Simulation summary

## ordered LiI0.25Cl0.75 (space group Pm-3n, No. 223)
a learned potential, quasi-harmonic to first order, at constant pressure, without any electrons' part, on a structure that the potential relaxed and DFT didn't results
Cp at 300 K (MLIP): 48.4 J/(mol K)

## CoNiZn2 (space group P4/mmm)
r2SCAN meta-GGA results
energy above the convex hull: 79 meV per atom
cohesive energy per atom: 3.17 eV atom⁻¹
Fermi-level density of states: 0.38 per eV per atom
unrenormalised electronic heat capacity coefficient: 3.56 mJ/(mol K²)
ρ: 8.79 g cm⁻³

## Au3Pt3Te8 (space group R-3m, No. 166)
r²SCAN+rVV10 results
energy above the convex hull: 99 meV per atom
cohesive energy per atom: 3.76 eV atom⁻¹
Fermi-level density of states: 0.45 per eV per atom
unrenormalised electronic heat capacity coefficient: 14.7 mJ/(mol K²)
ρ: 9.76 g cm⁻³
DFT+SOC formation energy: -0.179 eV atom⁻¹

## AgCu2GeF8 (space group P-1)
r2SCAN meta-GGA results
energy above the convex hull: 80 meV per atom
cohesive energy per atom: 3.74 eV atom⁻¹
Fermi-level density of states: 0.38 per eV per atom
unrenormalised electronic heat capacity coefficient: 10.7 mJ/(mol K²)
ρ: 4.93 g cm⁻³